Computed values

Crystal, Symmetry, Theory, Remark, Result
DySbTe3, R3m, r2SCAN+rVV10, -, "conventional cell volume (hexagonal axes, Z = 3) 498.4 Å³"
Ta12Sn3Au, "Fm-3, no. 202", PET-MAD-S 1.6 (machine-learned potential), -, conventional cell volume (Z = 4) 1164 Å³
LiTaS3, "R3c, no. 161", vdW-DF-cx, -, "conventional cell volume (hexagonal axes, Z = 6) 560.3 Å³"
Sc2Ni2Si, Immm, r2SCAN, -, conventional cell volume (10 atoms) 152.5 Å³
YHfAu2Ge2, "P-3m1, no. 164", MACE-MPA-0 (machine-learned potential), -, conventional cell volume 120.6 Å³; number of atoms in the cell 6
HgGa4P4Se, "Cm, no. 8", HSE06, -, conventional cell volume (20 atoms) 436.8 Å³; volume per atom 21.84 Å³
FePSe, "P2_1/c, no. 14", SevenNet-0 (machine-learned potential), -, conventional cell volume (Z = 4) 173.8 Å³; volume per atom 14.49 Å³
Na6SbBi, P-6m2, PBE+D3(BJ), -, conventional cell volume (Z = 1) 230.5 Å³
AgTaCl7, C2/m, r2SCAN+rVV10, -, conventional cell volume 976.3 Å³; number of formula units Z 4
ZrAu3, Pmmn, r2SCAN+SOC, -, conventional cell volume (8 atoms) 145.0 Å³; volume per atom 18.12 Å³
SrZrSbAsO8, "Cm, no. 8", PBEsol, -, conventional cell volume 372.2 Å³; number of atoms in the cell 24
SiTe2, "Ibam, no. 72", MACE-MPA-0+D3(BJ) (machine-learned potential), doubtful: it relaxed to a cell whose proportions differ from the given one's by over 8%, conventional cell volume (Z = 4) 374.8 Å³
KNaNbOF5, "P4/nmm, no. 129", SevenNet-l3i5 (machine-learned potential), -, conventional cell volume 319.2 Å³; number of atoms in the cell 18
ordered Ba0.5Ca0.5MoO4, "I-4, no. 82", PBEsol, -, conventional cell volume (24 atoms) 351.3 Å³; volume per atom 14.64 Å³
SnWSe4, P2/m, rev-vdW-DF2, -, conventional cell volume 143.8 Å³; number of atoms in the cell 6
HfGe, "Fm-3m, no. 225", PBE, -, conventional cell volume 160.9 Å³; number of formula units Z 4
GeS2, "P4_2/mnm, no. 136", PBEsol, -, conventional cell volume 116.8 Å³; number of formula units Z 2
MgIrAgIn, "P-43m, no. 215", r2SCAN, -, conventional cell volume (Z = 4) 273.4 Å³
Hf3CAs, Cmcm, r2SCAN, -, conventional cell volume (20 atoms) 330.2 Å³
Ba2Pd2Tl, Immm, r2SCAN+rVV10, -, conventional cell volume (10 atoms) 279.0 Å³
CSbO3, "R-3m, no. 166", r2SCAN+D3(BJ)-ATM, -, "conventional cell volume (hexagonal axes, Z = 6) 387.3 Å³"
AgCuZnGeTe4, I-4, HSE06, -, conventional cell volume 465.8 Å³; number of atoms in the cell 16
Mg4PdPt3, "P4/mmm, no. 123", r2SCAN, -, conventional cell volume (8 atoms) 124.0 Å³
C7H4BrNO, "P2_1, no. 4", PET-MAD-S 1.6+D3(BJ) (machine-learned potential), -, conventional cell volume 325.4 Å³; number of formula units Z 2; volume per atom 11.62 Å³
TiWAl4, Amm2, r2SCAN, -, conventional cell volume (12 atoms) 183.3 Å³
CsNa5S6, "Amm2, no. 38", AM05, -, conventional cell volume 626.6 Å³; number of atoms in the cell 24; volume per atom 26.11 Å³
ThTcAl, Imm2, r2SCAN+rVV10, -, conventional cell volume (12 atoms) 237.4 Å³
Ta3N5, "Cmcm, no. 63", PBE+D3, -, conventional cell volume 409.3 Å³; number of formula units Z 4
PbSi6C3Ge4, "R3m, no. 160", PBEsol, -, "conventional cell volume (hexagonal axes, 42 atoms) 729.6 Å³"
Hf4N, Cmce, MACE-MPA-0 (machine-learned potential), -, conventional cell volume (20 atoms) 370.9 Å³
Li2MnV3O8, "R3, no. 146", HSE06, -, conventional cell volume (hexagonal axes) 433.9 Å³; number of atoms in the cell 42
BiTiAl2O6, "R3, no. 146", PET-OMat-S (machine-learned potential), -, "conventional cell volume (hexagonal axes, Z = 3) 318.7 Å³"